NaWF7 in R3m
functional: PBE
conventional cell volume (hexagonal axes): 439.8 Å³
number of atoms in the cell: 27
volume per atom: 16.29 Å³

SiSn in P6₃mc
functional: r2SCAN
conventional cell volume: 108.7 Å³
number of formula units Z: 2

Li₄ZnP₂ in R-3m
functional: r2SCAN
conventional cell volume (hexagonal axes, Z = 3): 377.7 Å³

Li2NiMn2O6 in Cmce
functional: r2SCAN+U
conventional cell volume: 433.4 Å³
number of atoms in the cell: 44
volume per atom: 9.850 Å³

AlVO₄ in Cmcm
functional: SevenNet-l3i5 (machine-learned potential)
conventional cell volume (24 atoms): 271.4 Å³

Cr₄CoNiB₄ in Pmmm
functional: PBEsol
conventional cell volume: 85.67 Å³
number of atoms in the cell: 10

Pb₂Si₃Ge₃ in Cm
functional: PET-OMAD-S (machine-learned potential)
conventional cell volume (16 atoms): 407.3 Å³
volume per atom: 25.46 Å³

In₂Ge₂O₆F in Fd-3m
functional: r2SCAN+rVV10
conventional cell volume: 964.5 Å³
number of atoms in the cell: 88

AgKTa₂S₆ in Cmmm
functional: optB88-vdW
conventional cell volume (20 atoms): 422.6 Å³
volume per atom: 21.13 Å³

Sr2Rh2Al3 in C2/m
functional: r2SCAN
conventional cell volume (Z = 2): 305.5 Å³

AgCuHgSiS₄ in I-4
functional: PBEsol
conventional cell volume: 322.1 Å³
number of formula units Z: 2

La₂Au₃Ga in Imm2
functional: r2SCAN
conventional cell volume (Z = 2): 298.4 Å³

cubic SrF₂ in Fm-3m
functional: r2SCAN
conventional cell volume: 193.0 Å³
number of formula units Z: 4

CsCd₄P₃ in P4/mmm
functional: r2SCAN
conventional cell volume: 211.2 Å³
number of atoms in the cell: 8

Pb₃HfTi₂O₉ in P4mm
functional: HSE06
conventional cell volume (15 atoms): 203.9 Å³

β-LiAl
functional: PBEsol
conventional cell volume (16 atoms): 253.6 Å³
volume per atom: 15.85 Å³